{"formula": "L12 Cu3Pd", "sg": "Pm-3m", "xc": "MEAM (force field)", "ΔE_mix vs. Fm-3m Pd and Fm-3m Cu [meV per atom]": -143.1}